We ran r²SCAN+rVV10, without spin-orbit coupling, averaged at 300 K, over all directions on CuGa$_2$AsTe$_2$ in #119 and found that its ⟨m$_h$*⟩ is 0.36 m_0.